Computed values

Within r²SCAN, In3Ti3Zr [P63/m] is found to have an energy above hull of 93 meV/atom, a cohesive energy of 4.06 eV/atom, a states at Fermi level of 0.62 per eV per atom, an unenhanced Sommerfeld coefficient of 10.29 mJ/(mol K²) and a density of 6.87 g/cm³.
Within r²SCAN+U, V2Al2O7 [C2/c] is found to have a vibrational entropy (50 K) of 9 J/(mol K), a vibrational entropy (100 K) of 37 J/(mol K), a vibrational entropy (200 K) of 107 J/(mol K), a vibrational entropy (298 K) of 173 J/(mol K), a vibrational entropy (600 K) of 328 J/(mol K) and a vibrational entropy (1000 K) of 458 J/(mol K).
GaTa4Se8 [F-43m] was studied in r²SCAN, where its energy above hull equals 2 meV/atom, its cohesive energy equals 5.10 eV/atom, its states at Fermi level equals 0.56 per eV per atom, its unenhanced Sommerfeld coefficient equals 17.0 mJ/(mol K²), its density equals 8.32 g/cm³ and its formation energy with spin-orbit coupling equals -0.881 eV/atom.
Within r²SCAN, RuDySi [Pnma] is found to have an energy above hull of 7 meV/atom, a states at Fermi level of 0.75 per eV per atom, an unenhanced Sommerfeld coefficient of 5.28 mJ/(mol K²) and a density of 9.12 g/cm³.